Calculated properties

r2SCAN+rVV10 gives ordered Sb2Se2.25S0.75 [P-1, triclinic] a formation energy of -0.29 eV/atom.

r2SCAN predicts that YSc2NpO8 [Cmmm, orthorhombic] has a formation energy of -3.37 eV/atom.

r2SCAN predicts that HfTaC2 [I41/amd] has a formation energy of -0.92 eV/atom.

r2SCAN gives Zr2CoNi [Amm2] a formation energy of -0.34 eV/atom.